Calculated properties

Q: What does r2SCAN with HSE06 band edges give for a fluorine monovacancy (VF) in monoclinic ZnRhF₅ (C2/c, #15) (reduced coordinates (0, 0.12, 0.25), position 4e)?
A: The (+/0) charge transition level above the VBM is 0.81 eV, the (+/0) charge transition level below the CBM is 2.42 eV, the (0/-) charge transition level above the VBM is 2.05 eV and the (0/-) charge transition level below the CBM is 1.18 eV.

Task: estimate the r2SCAN result for face-centered cubic Au (uniaxially strained by -1.2% along [110]).
Answer: near-Fermi-level density of states (DOS, window half-width ≈ 0.2 eV) 0.271 states/eV per atom and mean Fermi speed 14.24 10⁵ m/s

Task: estimate the r2SCAN result for tetragonal Sr₂Zn₄Ga₃Si (P4̄m2, #115).
Answer: 3d orbital population per Zn atom (occupied states) 9.9, EF-referenced center of mass of the occupied Zn 3d partial DOS -7.47 eV, 4s orbital population per Ga atom (occupied states) 1.6, EF-referenced center of mass of the occupied Ga 4s partial DOS -6.21 eV, 4p orbital population per Ga atom (occupied states) 3.1 and EF-referenced center of mass of the occupied Ga 4p partial DOS -2.38 eV

Q: What does r2SCAN give for monoclinic Au₅Si (Cm, #8)?
A: The product of resistivity and electron mean free path along the least favourable axis is 19.7 ×10⁻¹⁶ Ω m².

Task: estimate the r2SCAN+U+rVV10 result for tetragonal LiTlMnBr₄ (I4̄, #82).
Answer: EFG Vzz (Li) 0.031 ×10²¹ V/m², asymmetry parameter of the electric field gradient at Li 0.00, absolute value of eQV_zz/h at the lithium nucleus 0.030 MHz, maximum lithium nuclear quadrupole resonance (NQR) frequency 0.015 MHz, EFG Vzz (Tl) 2.40 ×10²¹ V/m² and asymmetry parameter of the electric field gradient at Tl 0.00

Task: estimate the r2SCAN result for the (001) surface of monoclinic RbSm(CO₃)₂ (C2/c, #15) (terminated by O over O and O).
Answer: change in distance of the outermost O atoms from the slab midplane on relaxation 0.00 Å

Task: estimate the r2SCAN+rVV10 result for an Au(001)/Y₂O₃(110) (bixbyite structure) stack.
Answer: interfacial separation 2.33 Å

Q: What does r2SCAN give for trigonal Sc₃HfC₂Se₂ (P3m1, #156)?
A: The bare Drude plasma energy is 2.98 eV, the smallest eigenvalue of the unscreened plasma frequency tensor is 0.65 eV, the lowest plasmon energy ħω_pl is 1.03 eV, the onset of interband transitions is 0.35 eV, the transparency bandwidth above the plasmon resonance is 0.36 eV and the solar absorptivity of the opaque material is 62 %.

Q: What does r2SCAN give for monoclinic Y₂Sc₄C₃S₃ (C2/c, #15)?
A: The V/N is 16.7 A^3/atom.

Task: estimate the r2SCAN+rVV10 result for NH4SbO2 (P21/c).
Answer: N–H nearest-neighbor distance 1.03 Å, H–O nearest-neighbor distance 1.68 Å and Sb–O nearest-neighbor distance 1.92 Å

Task: estimate the r2SCAN+rVV10 result for tetragonal PaBr₄ (I4₁/amd, #141).
Answer: calculated Eg 0.86 eV

Task: estimate the r2SCAN+rVV10 with HSE06 band edges result for Se vacancy in Rb2Sb2Se3S (P1) (site 1a at 0.93 0.46 0.93, in the growth that favours it most) (remark: further charges may be stable).
Answer: defect formation energy ΔHD,q (q = +2, EF = EV) -0.42 eV, defect formation energy ΔHD,q (q = +1, EF = EV) 0.17 eV and defect formation energy ΔHD,q (q = 0, EF = EV) 0.94 eV

Q: What does r2SCAN give for orthorhombic NiCu (Pmmn, #59)?
A: The product of resistivity and electron mean free path along the least favourable axis is 10.6 ×10⁻¹⁶ Ω m² and the current spin polarisation P is 54 %.

Task: estimate the r2SCAN result for KNaTl2I4 (P2/m) (+3% uniaxial strain along [100]).
Answer: V/N 42.1 A^3/atom

Q: What does HSE06 give for boron on the germanium site (BGe) in cubic NbRhGe (F4̄3m, #216) (remark: further charges may be stable)?
A: The (+/-) charge transition level above the VBM is 0.26 eV and the (+/-) charge transition level below the CBM is 1.08 eV.

Task: estimate the r2SCAN result for tetragonal Ti₂Mo₂Rh (I4/mmm, #139).
Answer: g(EF) 0.39 per eV per atom